formula	space group	functional	calculated Kane energy EP of the lowest direct interband transition [eV]
F10Si3	P21	r2SCAN	0.06